* triclinic Li5Ca9(BO3)7F2 in #1: r2SCAN meta-GGA volume of the conventional unit cell (44 atoms) 508.6 Å³
* MoNi2 in P6/mmm: DFT (PBEsol) volume of the conventional unit cell (Z = 1) 35.56 Å³